First-principles data

r²SCAN + SOC run on PbBPO5 in P3121, holes finished: thermopower S with 1e+18 carriers/cm³ at 300 K = 698 μV/K, thermopower S with 1e+19 carriers/cm³ at 300 K = 500 μV/K, thermopower S with 1e+20 carriers/cm³ at 300 K = 301 μV/K, thermopower S with 1e+21 carriers/cm³ at 300 K = 94 μV/K
r2SCAN run on monoclinic Sr3BiAlO6 in #14, at a temperature of 300 K finished: lattice thermal conductivity along the a axis within a single 100 nm grain = 3.0 W/mK, lattice thermal conductivity κ_L of an individual 100 nm crystallite along the b axis = 1.4 W/mK, single-grain lattice thermal conductivity κ_l (c axis, 100 nm grain) = 3.0 W/mK
r2SCAN run on film of NbRh3 on c-BN (001) finished: specific interfacial energy = 4.16 J m⁻²
r2SCAN run on monoclinic AgPdO(AsO4) in #15 finished: C46 = 13.0 GPa
r²SCAN+rVV10 run on Ta2Se (001)/cubic TaN (100) finished: work of separation per unit area = 0.825 J m⁻², shortest interatomic distance across the interface = 2.97 Å, ΔΦ (film relative to the substrate) = 0.788 eV
HSEsol run on monoclinic CH3Cl in #14 finished: computed electronic band gap = 6.8 eV
r²SCAN+rVV10 run on InGaSb2 (100) [zincblende (110)]/BeO (10-10) finished: work of separation per unit area = 0.50 J m⁻², shortest interatomic distance across the interface = 2.42 Å, interface dipole barrier = 0.25 eV
r2SCAN run on tetragonal Fe2CoRh in #123 finished: bare conduction-electron plasma energy E_p = 5.82 eV, smallest principal value of unscreened ħω_p = 5.62 eV, solar absorptivity of the opaque material = 40 %, luminous transmittance T_lum for a 10 nm thin film = 19 %, hyperbolic spectral bandwidth Δ(ħω) = 0.00 eV, mean ε2 over 800–2500 nm (interband only, no Drude term) = 22
MS-B86bl run on rhombohedral Pd2Zn3 in #166 finished: volume per atom = 14 Å3/atom
r²SCAN+rVV10 run on ε-InSe finished: mean Bader charge on indium atoms = 0.76 e, mean Bader charge on selenium atoms = -0.76 e
r2SCAN run on monoclinic Zn2ZrF8 in #12 finished: electric field gradient V_zz at Zn = 3.50 ×10²¹ V/m², asymmetry parameter of the electric field gradient at Zn = 0.90, magnitude of the Zn quadrupole coupling constant = 10.3 MHz, maximum zinc nuclear quadrupole resonance (NQR) frequency = 2.78 MHz, electric field gradient V_zz at Zr = 8.84 ×10²¹ V/m², asymmetry parameter of the electric field gradient at Zr = 0.07
r2SCAN run on tetragonal La2MnRh3Sn4 in #115 finished: plasma energy ħω_p = 2.78 eV, rms electron group velocity at E_F = 3.29 ×10⁵ m/s, figure of merit ρ_0λ = 23.2 ×10⁻¹⁶ Ω m², ħω_p,min = 1.61 eV, ω_p,max = 3.21 eV, ρλ along the most favorable axis = 18.0 ×10⁻¹⁶ Ω m²
r2SCAN run on tetragonal ZrZnAl2 in #123 finished: phonon-limited in-plane resistivity ρ_ab at 300 K = 6.876 μΩ-cm, e-ph resistivity at 300 K (I ∥ c) = 5.870 μΩ-cm, λ_e-ph = 0.178, electron mean free path at 300 K = 23.89 nm
r2SCAN run on tetragonal Si3C in #115 finished: mean α_L (1000 K) = 4.9 ppm/°C, mean α_L (1300 K) = 4.9 ppm/°C
r²SCAN+rVV10 run on tetragonal BaRhBiAs in #129 finished: real dielectric function ε_1(633 nm) = -3.0, absorptive part ε_2 of the complex permittivity for 633 nm light = 9.1
r2SCAN run on NiPd4Al in Cmmm finished: G = 60.4 GPa, Young's modulus E = 163 GPa, Poisson's ratio = 0.35, theoretical density = 10.2 g cm⁻³, B = 177 GPa, universal anisotropy index (5G_V/G_R + K_V/K_R − 6) = 1.5
r2SCAN run on LaMgNi4 in F-43m, (100) surface, ending in half a plane of La over 2 Ni finished: electron work function = 2.9 eV
LDA run on In2SnS in I-42d, -0.75% biaxial strain in the (001) plane finished: min. optical phonon freq. at Γ (imag. as negative) = 37.44 1/cm
r2SCAN run on monoclinic La2PdPtCu in #11 finished: spectral reflectance R(λ) at 450 nm = 44 %, spectral reflectance R(λ) at 550 nm = 44 %, spectral reflectance R(λ) at 633 nm = 46 %, spectral reflectance R(λ) at 650 nm = 47 %
PBEsol run on orthorhombic ZrMoN in #31, cell parameters taken from TiMoN finished: ρ(300 K) = 18 μΩ-cm
r²SCAN+U run on monoclinic NaCa2PuBr8 in #10 finished: magnitude of the Ca quadrupole coupling constant = 0.662 MHz, maximum calcium nuclear quadrupole resonance (NQR) frequency = 0.139 MHz
r²SCAN's bands fitted to HSE06's (with spin-orbit coupling) run on rhombohedral SnP2S6 in #146 finished: HSE06+SOC band gap of the bands used = 2.16 eV
r²SCAN+rVV10 with HSE06 band edges run on Mg4CdSe5 in P3m1, Se vacancy, site 1a at 0 0 0.72, in the growth that favours it most finished: energy of defect formation with the Fermi level at the gap centre = 1.51 eV
r2SCAN run on orthorhombic HfZn in #62 finished: volume per atom = 18 Å3/atom